We ran r2SCAN meta-GGA on monoclinic iron germanide (Fe$_{9}$Ge) [C2/m, monoclinic] and found that its average volume per atom is 12 Å³/atom.
When monoclinic strontium iron fluoride (Sr$_{2}$FeF$_{6}$) [P2$_{1}$/c, monoclinic] is calculated with r²SCAN+U, the Weiss constant θ is -0.10 K.
When Hf3Se [Cmcm] (on the lattice of Ti3Se) is calculated with WC, the average DOS within approximately ±0.2 eV of the Fermi level is 0.436 states/eV per atom.
We ran r²SCAN+rVV10 on gold(111) on bismuth dioxide (100) (remark: this method failed a lab check: work of separation) and found that its W$_{sep}$ is 0.467 J/m².
We ran LDA (VWN) on Zr2Pd [Fmmm] and found that its average DOS within approximately ±0.4 eV of the Fermi level is 0.741 states/eV per atom.
When MgInCrO4 [P4122] is calculated with r²SCAN+U and HSE06, the maximum thickness-shear electromechanical coupling coefficient k² is 0.0 %, the largest thin-film piezoelectric coefficient e$_{31}$,f is 0.03 C/m² and the largest energy harvesting figure of merit e$_{31}$,f²/ε is 0.01 GPa.
When tetragonal KClF$_{4}$ [I4/mcm, tetragonal] is calculated with r2SCAN meta-GGA, the m$_{e}$* is 1.90 mₑ.
We ran optPBE-vdW on MnNi2Al3 [P4/mmm] and found that its average DOS within approximately ±0.2 eV of the Fermi level is 0.440 states/eV per atom, its spin polarisation in the vicinity of the Fermi level is -18.04 % and its highest spin moment of any atom is 2.030 μ_B.
When tetragonal hafnium antimonide (HfSb$_{2}$) [P4/nmm, tetragonal] is calculated with r2SCAN meta-GGA, the G is 36.7 GPa, the Young modulus is 97.4 GPa, the Poisson's ratio is 0.33, the ρ$_{calc}$ is 9.65 g/cm^3, the bulk modulus −V(∂P/∂V) is 93.3 GPa and the universal elastic anisotropy index is 2.1.
We ran r2SCAN meta-GGA on the (131) surface of SrCa5O6 [C2/m] (ending in SrCa5O6 over SrCa5O6) and found that its surface energy is 0.7 J/m².
When a (1 1 0)-oriented surface of cubic Cu$_{3}$AsS$_{4}$ [P-43m, cubic] is calculated with RPBE, the adsorption energy of atomic hydrogen at the GGA-RPBE level is -0.41 eV, the adsorption energy of atomic chlorine at the GGA-RPBE level is 0.37 eV and the ΔE_H* − ΔE_Cl* (RPBE) is -0.78 eV.
When BaC2 [C2/m] (on the lattice of CaC2) is calculated with DFT (PBEsol) (remark: doubtful: a control may not isolate what it is meant to, or may not be quite as described), the lowest optical phonon frequency at Γ (imaginary shown as negative) is 50.21 cm⁻¹ and the relative permittivity ε$_{r}$ (electronic contribution, averaged over directions) is 6.386.
When monoclinic AlSbI$_{6}$ [C2/m, monoclinic] is calculated with r²SCAN+rVV10, the magnitude of e²qQ/h at the Sb site is 275 MHz and the frequency of the uppermost Sb NQR line is 76.7 MHz.
We ran r²SCAN+rVV10 shifted to the HSE06 gap on AgSeS5 [P-1] and found that its refractive index at 589 nm for light polarized at 26° to a is 1.61, its 589 nm refractive index for polarization 25° off the c-axis is 2.14 and its refractive index at 589 nm for light polarized at 43° to b is 2.83.
When FeInO [P4/mmm] is calculated with r²SCAN+rVV10, the colour parameter L* is 86, the color coordinate a* is -1, the CIELAB b* (+ yellow, − blue) is 7 and the C*$_{ab}$ is 7.
When tetragonal Ca-Hf-Rh compound Ca$_{3}$HfRh$_{4}$ [P4/mmm, tetragonal] is calculated with r2SCAN meta-GGA, the DOS at E$_{F}$ with SOC is 0.40 per eV per atom and the E$_{coh}$ (SOC) is 4.69 eV/atom.